Computed values

| formula | space group | functional | remark | result |
|---|---|---|---|---|
| monoclinic B4Fe3Mn | Pc, monoclinic | DFT-PBEsol | another spin order may be lower | net moment per formula unit 5.99 μB |
| monoclinic Mg3MnSe4 | P2/c, monoclinic | DFT (r2SCAN) | - | net magnetic moment 0.00 μB/formula unit |
| monoclinic Cu2Fe2Pt3 | C2/m, monoclinic | DFT (r2SCAN) | another spin order may be lower | total spin moment 7.10 μB/formula unit |
| tetragonal LaMn2Si2 | I4/mmm, tetragonal | DFT (r2SCAN) | - | total magnetic moment per formula unit 0.00 μB |
| tetragonal C2HfTa | P4/mmm, tetragonal | DFT (r2SCAN) | - | net moment 0.00 μB/formula unit |
| tetragonal GaMnSi | I4/mmm, tetragonal | DFT (r2SCAN) | - | total moment μ_tot 0.00 μB per formula unit |
| orthorhombic FePSc | Pnma, orthorhombic | DFT (r2SCAN) | - | magnetic moment 2.01 μB per formula unit |
| monoclinic Cs2Np2Te6U | C2/m, monoclinic | r²SCAN+rVV10 | - | magnetic moment per formula unit 10.00 μB |